Computed values

BN/SiH heterobilayer
functional: HSE06 with r2SCAN's spin-orbit shift
calculated lower sheet's gap: 2.91 eV
calculated upper sheet's gap: 5.65 eV

rhombohedral perovskite LaCuO₃, +2.4% uniaxial deformation along [112̄0]
functional: PBEsol+DMFT
largest lasting moment of a d shell in the paramagnet: 0.113 μB
largest instantaneous moment of a d shell: 0.939 μB
mass enhancement of the quasiparticles: 1.322